Simulation summary

formula  symmetry  case  functional  result
cadmium dibromide  R-3m  -  r2SCAN+rVV10  rms vibrational amplitude of cadmium along a single axis at T = 298 K 0.147 Å; rms vibrational amplitude of bromine along a single axis at T = 298 K 0.138 Å
CrB-type HfAl  -  -  r2SCAN meta-GGA  electrical resistivity at 300 K 25.0 micro-ohm cm
CoSb2O3Br2  P-1  -  r2SCAN+U+rVV10  B/G 2.62; P-wave velocity V_P 2.84 km/s; shear wave velocity 1.43 km/s; average speed of sound 1.60 km/s; Debye temperature (Θ_D) 175 K; minimum lattice thermal conductivity 0.43 W m⁻¹ K⁻¹
Mg2CdO3  P-3m1  -  r2SCAN meta-GGA  highest lattice vibrational frequency 647 cm-1; highest zone-center longitudinal optical phonon frequency 647 cm-1; centroid of the phonon DOS 331 cm-1; first-moment Debye temperature 635 K; largest phonon DOS gap 0 cm-1; zero-point vibrational energy (ZPVE) 61.6 meV per atom
Pmn21 Cu3PSe4(110)/F-43m InSb(100) stack  -  -  r2SCAN+rVV10 with HSE06 band edges  barrier height for holes going from Cu3PSe4 to InSb -0.646 eV
Mg2RuZn3  R-3m  -  r2SCAN meta-GGA  K_0 102 GPa
Ag6SiO4(SeO4)  I41/amd  -  r2SCAN meta-GGA  calculated bandgap energy 0.00 eV
tI16-B2CO  -  -  MS2  calculated lowest direct bandgap 4.205 eV
Ca2Pd4AgGa3  P-4m2  -  r2SCAN meta-GGA  real part of the dielectric constant at a wavelength of 633 nm -12; absorptive part ε_2 of the complex permittivity for 633 nm light 14
Ba3Al2Bi4  C2/c  -  r2SCAN+rVV10  occupied Bi 6p band centre relative to the VBM -1.94 eV
anosovite-type tritantalum pentanitride  -  substitutional In on the Ta site, Wyckoff site 8f, x = 0, y = 0.13, z = 0.56, chemical potentials fixed by the decomposition phases  r2SCAN with HSE06 band edges  formation energy at the VBM for charge state -1 6.02 eV; formation energy at the VBM for charge state -2 6.54 eV
fcc scandium  -  -  r2SCAN meta-GGA  average Bader volume of Sc 23.3 Å³